DFT results

Ba3Co4Si16 (I4/mmm, No. 139) was studied in r²SCAN, where its cell volume equals 791.2 Å³ and its number of atoms in the cell equals 46.
La2Cr2O3S2 (I4/mmm, No. 139) was studied in r2SCAN+rVV10 (remark: not the ground state), where its conventional cell volume (18 atoms) equals 293.3 Å³ and its volume per atom equals 16.29 Å³.
Sc2Rh4ZnAgB (I4mm, No. 107) was studied in HSE06, where its unit cell volume (18 atoms) equals 261.1 Å³.
Cs4TlBr5 (I4, No. 79) was studied in MACE-MPA-0 (machine-learned potential), where its cell volume V (20 atoms) equals 957.0 Å³ and its volume per atom equals 47.85 Å³.
Within r²SCAN, Tl2Cd2Te3 (P-4m2, No. 115) is found to have a unit cell volume (14 atoms) of 492.0 Å³ and a volume per atom of 35.14 Å³.
CdPbTe2 (P-4m2, No. 115) was studied in PBEsol, where its conventional cell volume equals 160.6 Å³, its number of formula units Z equals 1 and its volume per atom equals 40.15 Å³.
Within PBEsol, Sn5Ge3 (P-43m) is found to have a volume of the unit cell of 241.3 Å³ and a number of formula units Z of 1.
Within r²SCAN, beta-PbF2 is found to have a unit-cell volume of 207.6 Å³ and a number of atoms in the cell of 12.
CoFe (Cmmm, No. 65) was studied in PBEsol, where its volume of the conventional unit cell equals 43.54 Å³, its number of atoms in the cell equals 4 and its volume per atom equals 10.88 Å³.
Within r²SCAN, Rh3Te4 (C2/m, No. 12) is found to have a conventional cell volume (14 atoms) of 310.7 Å³.
Within optB88-vdW, Ir2Cu3Al3 (P-62m, No. 189) is found to have a unit cell volume (8 atoms) of 113.3 Å³ and a volume per atom of 14.17 Å³.
Within r²SCAN, CeB2 (P6/mmm, No. 191) is found to have a volume of the conventional unit cell (Z = 1) of 37.02 Å³.
Within PET-OMat-S (machine-learned potential), rutile NiF2 (P42/mnm) is found to have a unit cell volume (6 atoms) of 69.05 Å³ and a volume per atom of 11.51 Å³.
LaBiO4 (C2/c, No. 15) was studied in r²SCAN, where its volume of the unit cell equals 356.6 Å³ and its number of formula units Z equals 4.
Within PBEsol, YAlTa2O8 (I-4, No. 82) is found to have a volume of the conventional unit cell of 256.5 Å³, a number of formula units Z of 2 and a volume per atom of 10.69 Å³.
Ca2MgPuO6 (P2_1/c, No. 14) was studied in r²SCAN, where its unit cell volume equals 251.8 Å³ and its number of atoms in the cell equals 20.
gamma′-Pt3Al was studied in PBEsol, where its cell volume (4 atoms) equals 58.08 Å³ and its volume per atom equals 14.52 Å³.
YNiGe (P63/mmc) was studied in PET-OMat-S (machine-learned potential), where its volume of the conventional unit cell equals 109.8 Å³, its number of atoms in the cell equals 6 and its volume per atom equals 18.30 Å³.
Within SevenNet-0+D3(BJ) (machine-learned potential), IrBr3 (C2/m, No. 12) is found to have a unit cell volume (Z = 4) of 418.5 Å³.
CdInI3 (Cmcm) was studied in r²SCAN, where its volume of the unit cell (Z = 4) equals 747.4 Å³.
Al3PAs2 (Cm, No. 8) was studied in GFN1-xTB (tight binding), where its cell volume equals 515.9 Å³ and its number of formula units Z equals 4.
Within PET-OMat-S (machine-learned potential), Zn2Sb (P4/nmm, No. 129) is found to have a conventional cell volume of 118.5 Å³, a number of atoms in the cell of 6 and a volume per atom of 19.75 Å³.
IrNiCuGa3 (P4mm) was studied in PBEsol, where its volume of the conventional unit cell equals 77.68 Å³, its number of formula units Z equals 1 and its volume per atom equals 12.95 Å³.
Within LDA, Hg2Cd2Se3Te (P-4m2, No. 115) is found to have a unit cell volume of 232.5 Å³, a number of formula units Z of 1 and a volume per atom of 29.06 Å³.
AlB2-type ScB2 (P6/mmm, No. 191) was studied in PBE, where its cell volume (3 atoms) equals 30.07 Å³.
NZP-type RbTi2(PO4)3 was studied in HSE06, where its unit cell volume (hexagonal axes, Z = 6) equals 1418 Å³.
Within PBEsol, InBP2 (Pmc2_1, No. 26) is found to have a cell volume of 139.5 Å³ and a number of formula units Z of 2.
Within PBEsol, η-AuSn4 (Ccce, No. 68) is found to have a unit cell volume of 496.1 Å³ and a number of formula units Z of 4.
Within r2SCAN+rVV10, FePSe4 (C2/m, No. 12) is found to have a unit cell volume of 244.5 Å³, a number of formula units Z of 2 and a volume per atom of 20.38 Å³.
Within r²SCAN, Tm(SO4)(OH) (P2_1/c, No. 14) is found to have a unit cell volume (Z = 8) of 681.6 Å³.
Y2Si3 (Imm2, No. 44) was studied in HISS+SOC, where its unit cell volume (10 atoms) equals 212.1 Å³.
AgScS2O8 (C2/m, No. 12) was studied in r²SCAN, where its unit-cell volume (24 atoms) equals 327.8 Å³ and its volume per atom equals 13.66 Å³.